Simulation summary

tetragonal HfNbPdTi (space group No. 99) by PBEsol+DMFT -> γ 9.544 mJ/(mol K²)
orthorhombic Al₃Ge₃Ru₄ (space group No. 65) by PBEsol+DMFT -> γ 22.54 mJ/(mol K²)
tetragonal Ga₃Mn (space group No. 136) by PBEsol+DMFT -> γ 16.032 mJ/(mol K²)
trigonal Cr₂O₆Pb (space group No. 162) by PBEsol+DMFT -> γ 46.458 mJ/(mol K²)